Ba2CaMgAl2F14 (C2/c) (at 600 K) was studied in r²SCAN, where its 3rd-order/2nd-order force ratio in percent for thermal displacements with classical statistics equals 23, its percent of heat-carrying phonon scattering due to four-phonon processes equals 17 and its wave-like tunneling share of κL in percent equals 56.
Within r²SCAN shifted to the HSE06 gap, orthorhombic Ca2PaPuO8 (Cmmm) is found to have a calculated offset of the absorption onset above the band gap of 0.24 eV, a photon energy hν at the 10 per micron onset of direct absorption of 3.24 eV, an α at 589 nm (direct transitions only) of 0.00 per μm and an ideal solar conversion efficiency of a 0.5 micron thick PV cell without phonon-assisted absorption of 6.7 %.
tetragonal Ti10CuSb5 (I422) was studied in r²SCAN, where its electron occupation of the 3d subshell per titanium atom equals 3.1, its titanium 3d band centre (filled states only, Fermi level at zero) equals -1.46 eV, its electron occupation of the 3d subshell per copper atom equals 9.6, its copper 3d band centre (filled states only, Fermi level at zero) equals -3.41 eV, its electron occupation of the 5s subshell per antimony atom equals 1.5 and its antimony 5s band centre (filled states only, Fermi level at zero) equals -10.55 eV.
Within MACE-MPA-0 (machine-learned potential), rhombohedral Na5LiO6 (R32) (remark: doubtful: the cell and its end members may not have kept one structure) is found to have an E_mix (ref. LiO and NaO, both P-6m2) of 59.16 meV atom⁻¹.
Ba3Si4 (P42/mnm) was studied in r²SCAN+SOC (remark: The undoped crystal's own electrons and holes change the coefficient by 10 μV/K or more up to 10¹⁹ per cm³ at 300 K, up to 10²⁰ at 600 K and up to 10²¹ at 900 K, and the second set's often at heavier doping and lower temperature too. Those values, of which some even have their sign reversed, hang on the gap, and on giving electrons and holes the same relaxation time. r2SCAN usually makes a gap too narrow. HSE06 gives these bands a gap of 0.33 eV), where its S (undoped, τ ∝ 1/DOS, 300 K) equals -216 μV K⁻¹, its S (undoped, τ ∝ 1/DOS, 600 K) equals -142 μV K⁻¹ and its S (undoped, τ ∝ 1/DOS, 900 K) equals -117 μV K⁻¹.
Within r²SCAN+rVV10, orthorhombic CaLaCuSe3 (Pnma) is found to have an energy above hull (E_hull) of 29 meV atom⁻¹, a cohesive energy per atom of 4.90 eV per atom and a crystallographic density Dx of 5.60 g cm⁻³.
Within r²SCAN, tetragonal Pd8In2S (P4/mmm) is found to have a perceptual lightness L* of 83, a CIELAB a* of 0.00, a CIE b* of 5 and a C* of 5.
Within r²SCAN+rVV10 with HSE06 band edges, a tellurium-on-sulfur antisite (Te_S) in orthorhombic Sc2TeS2 (Immm) (in the growth that favours it most) is found to have a defect formation energy at the valence band maximum (q = +4) of 0.95 eV, a defect formation energy at the valence band maximum (q = +3) of 1.00 eV, a defect formation energy at the valence band maximum (q = +2) of 0.71 eV, a defect formation energy at the valence band maximum (q = +1) of 0.43 eV and a defect formation energy at the valence band maximum (q = 0) of 0.40 eV.